Simulation summary

Compound; Symmetry; Case; Theory; Result
Ga4SnS7; Pc; S-on-Sn antisite; hybrid DFT (HSE06); "(2+/+) thermodynamic transition level above the valence band edge 0.08 eV; (2+/+) thermodynamic transition level below the conduction band edge 3.16 eV; (+/0) thermodynamic transition level above the valence band edge 0.27 eV; (+/0) thermodynamic transition level below the conduction band edge 2.97 eV; (0/2−) thermodynamic transition level above the valence band edge 1.68 eV; (0/2−) thermodynamic transition level below the conduction band edge 1.56 eV"
KLaIn2I6; R3; -; DFT (r2SCAN); "softest optical mode frequency at q = 0 (negative if unstable) 24.42 cm⁻¹; average high-frequency dielectric constant 4.015; isotropically averaged refractive index n(λ → ∞) 2.004"
Ni3AgO; Pm-3m; -; DFT (r2SCAN); "real part ε_1 of the complex permittivity for 633 nm light 2.7; imaginary part of the relative permittivity at 633 nm 13"
MnPd8; I4/mmm; -; DFT (r2SCAN); formation enthalpy -0.18 eV/atom
PbMgF6; R-3; -; DFT (r2SCAN); specific heat c_v at 298 K 0.485 J/(g K)
C14H14N4O4; P-1; +1.5% isotropic strain within the (100) plane; GAM; calculated direct gap E_g,dir 1.664 eV
AgHgPS4; Pc; (001) surface, ending in half a plane of Hg over S, from the bulk band edges; DFT (r2SCAN); valence band maximum below the vacuum level 6.05 eV
Na4Mg2Sn6B9N9Se16; P3m1; -; r²SCAN+rVV10; "elongation of the crystal's equilibrium form 1; area fraction of the dominant facet family in the Wulff shape 80 %"
Hf2Zr7InC8Sb; R3m; -; DFT (r2SCAN); volume per atom 14.7 Å3/atom
MgHg2Te3; Cmc21; -; HSE06 with spin–orbit coupling; "intrinsic a-axis conductivity per unit relaxation time (σ_a/τ) at T = 600 K 0.00088 ×10¹⁸ per Ω m s; intrinsic a-axis conductivity per unit relaxation time (σ_a/τ) at T = 900 K 0.024 ×10¹⁸ per Ω m s; σ_b/τ (undoped, 600 K) 0.00091 ×10¹⁸ per Ω m s; σ_b/τ (undoped, 900 K) 0.024 ×10¹⁸ per Ω m s; ratio of c-axis electrical conductivity to relaxation time at 600 K without doping 0.00097 ×10¹⁸ per Ω m s; ratio of c-axis electrical conductivity to relaxation time at 900 K without doping 0.027 ×10¹⁸ per Ω m s"
V14MoRu; P4/mmm; -; DFT (r2SCAN); "G 46.3 GPa; E-modulus 129 GPa; Poisson ratio 0.39; ρ 7.06 g cm⁻³; modulus of hydrostatic compression 192 GPa"
NaSrRuSiO6; F-43m; -; hybrid DFT (HSE06); formation enthalpy -2.00 eV/atom
Sr3PaO6; R-3; -; DFT (r2SCAN); formation enthalpy -3.21 eV/atom
Mn4GaAl; P-1; neutral Mn vacancy, Wyckoff 2i, x = 0.17, y = 0.84, z = 0.5, manganese-rich growth; DFT (r2SCAN); formation enthalpy 1.30 eV
Li2Fe(SO4)2; P21/c; -; r²SCAN+U shifted to the HSE06 gap; "photon energy at which the direct absorption coefficient reaches 1 μm⁻¹ 5.75 eV; calculated onset–gap separation (E_onset − E_gap) 1.54 eV; photon energy at which the direct absorption coefficient reaches 10 μm⁻¹ 6.40 eV; coefficient of direct absorption for 589 nm light 0.00 per μm; ideal solar cell efficiency for a 0.5 μm thick absorber with direct absorption only 0.0 %"
HgV2Te4; C2/m; -; r²SCAN+rVV10; largest sphere-integrated spin magnetic moment 1.95 Bohr magnetons